[r2SCAN] rhombohedral Ga₃Rh₄Mg in R3̄m: phonon energy below which half of the resistivity at 77 K lies = 17 meV